According to r²SCAN+rVV10, NpTl₈S₆ (space group R3̄) has a splitting between the top valence band and the next same-spin band of 0.00 eV.
According to r²SCAN+U, Ruddlesden-Popper Fe₂Sr₃O₆ (space group I4/mmm) (at 300 K) has a third-order force as a percentage of the second-order force for classical thermal displacements of 15, a 4ph percentage of the scattering rate of heat-carrying modes of 10 and a percent of lattice heat conduction due to interband phonon tunneling of 8.